## CsLaPo<sub>2</sub> (#166)
r2SCAN+SOC results
r2SCAN-calculated gap including spin-orbit effects: 1.04 eV